DFT results

G0W0 from r2SCAN gives Pb2Nb2O3(SeO3)4 (C2/c) (on the r2SCAN structure) a theoretical minimum direct band gap of 4.65 eV.
r2SCAN gives CrHfN2 (I41/amd) a reflectance at a wavelength of 450 nm of 19 %, a reflectance at a wavelength of 550 nm of 32 %, a reflectance at a wavelength of 633 nm of 55 % and a reflectance at a wavelength of 650 nm of 57 %.